Simulation summary

RhCoZnSn [F$\bar{4}$3m]
functional: SevenNet-0 (machine-learned potential)
conventional cell volume: 233.7 Å³
number of atoms in the cell: 16

Sr2TeSeV4O16 [C2/m]
functional: r2SCAN meta-GGA
conventional cell volume (Z = 2): 725.8 Å³

InHf$_2$AsTe$_2$ [P$\bar{3}$m1]
functional: r²SCAN+rVV10
conventional cell volume: 153.4 Å³
number of atoms in the cell: 6
volume per atom: 25.56 Å³

CoTi$_4$(PO$_4$)$_6$ [R$\bar{3}$]
functional: r²SCAN+U
conventional cell volume (hexagonal axes): 1315 Å³
number of atoms in the cell: 105

K2Sn2Si2O7 [P-3m1]
functional: SevenNet-0 (machine-learned potential)
conventional cell volume (Z = 1): 215.1 Å³
volume per atom: 16.55 Å³

Cs$_2$PdF$_6$ [Fm$\bar{3}$m]
functional: PET-MAD-S 1.6 (machine-learned potential)
conventional cell volume (36 atoms): 729.5 Å³
volume per atom: 20.26 Å³

InGa2Sb3 [Imm2]
functional: PET-OMat-S (machine-learned potential)
conventional cell volume (12 atoms): 384.7 Å³

Mg4Sc3Ti5S16 [R-3m]
functional: r2SCAN meta-GGA
conventional cell volume (hexagonal axes, Z = 3): 1719 Å³

InGaSe$_2$ [P4/mmm]
functional: HSE06 hybrid DFT
conventional cell volume: 92.28 Å³
number of atoms in the cell: 4

MgPb$_2$Sn$_2$S$_5$ [R3m]
functional: MACE-MPA-0 (machine-learned potential)
conventional cell volume (hexagonal axes, 30 atoms): 734.9 Å³

VSiC$_2$ [P3m1]
functional: MACE-MPA-0 (machine-learned potential)
conventional cell volume (12 atoms): 132.6 Å³
volume per atom: 11.05 Å³

CoCuPt$_8$ [Cmmm]
functional: MACE-MPA-0 (machine-learned potential)
conventional cell volume (Z = 2): 298.5 Å³

Ti$_4$N [Pm$\bar{3}$m]
functional: r2SCAN meta-GGA
conventional cell volume: 71.80 Å³
number of formula units Z: 1

Ca$_2$Co$_2$CSi [C2/m]
functional: DFT (PBEsol)
conventional cell volume: 198.9 Å³
number of formula units Z: 2

Ga$_2$S$_2$Te [I4$_1$md]
functional: DFT (PBE)
conventional cell volume (Z = 4): 540.3 Å³
volume per atom: 27.02 Å³

Ba2BiInSe5 [Cmc21]
functional: vdW-DF3-opt2
conventional cell volume (36 atoms): 1088 Å³
volume per atom: 30.21 Å³